Computed values

Within DFT-r2SCAN, MgIrIn (Pmmm) is found to have a CIE L* of 67, a CIELAB a* (+ red, − green) of 1, a CIELAB yellow-blue coordinate b* of 11 and a metric chroma C*_ab of 11.